Computed values

monoclinic silver sulfocyanide (010), S-terminated, with C beneath, from the bulk band edges by r2SCAN => E_vac − E_VBM 6.1 eV